trigonal GaSiAsSe (P3m1); r²SCAN+rVV10; energy above the ground-state hull: 39 meV/atom; cohesive energy Ec: 3.77 eV/atom; density: 4.39 g/cm3